According to r2SCAN+U, Fe$_{3}$CrMo$_{2}$O$_{12}$ [P-1] has a total spin moment of 0.00 μB per formula unit.

At the r2SCAN+rVV10 level, Y$_{3}$S$_{5}$ [P6$_{3}$/mmc] (remark: the magnetic order is undecided) shows a total spin moment of 0.83 μB per formula unit.

According to r²SCAN, Ce$_{5}$Am$_{3}$N$_{8}$ [R-3m] has a total spin moment of 0.00 μB per formula unit.

At the r²SCAN level, PtSbSe [R3] shows a total spin moment of 0.00 μB per formula unit.

According to HSE06+D3, tetragonal platinum(II) sulfide has a total spin moment of 0.00 μB per formula unit.

According to MS-PBEl, HfTaMo$_{2}$O$_{8}$ [C2/m] (remark: another spin order may be lower) has a total spin moment of 5.00 μB per formula unit.

At the PBEsol level, CoGaAs [R-3m] shows a total spin moment of 0.00 μB per formula unit.

According to r2SCAN+U, InVMo$_{2}$O$_{8}$ [P-3m1] has a total spin moment of 0.00 μB per formula unit.

According to r2SCAN+rVV10, LiAgCl$_{2}$ [R-3m] has a total spin moment of 0.00 μB per formula unit.

According to PBE, PrDyRh$_{2}$ [Fm-3m] (remark: 4f moments left out) has a total spin moment of 0.00 μB per formula unit.

At the r²SCAN level, Ti$_{2}$PtBe$_{2}$ [P4/mbm] shows a total spin moment of 0.00 μB per formula unit.

At the vdW-DF3-opt2 level, Ga$_{4}$Si$_{2}$As$_{2}$TeSe$_{3}$ [P3m1] shows a total spin moment of 0.00 μB per formula unit.

According to r²SCAN, Rb$_{4}$Au$_{3}$Br [P4/mmm] has a total spin moment of 0.00 μB per formula unit.

According to r2SCAN+rVV10, LaSnTe$_{3}$ [P4/nmm] has a total spin moment of 0.00 μB per formula unit.

At the r2SCAN+rVV10 level, Tl$_{2}$PbPuS$_{4}$ [P2/m] shows a total spin moment of 0.00 μB per formula unit.

At the r2SCAN+rVV10 level, BaY2F8 [C2/m] shows a total spin moment of 0.00 μB per formula unit.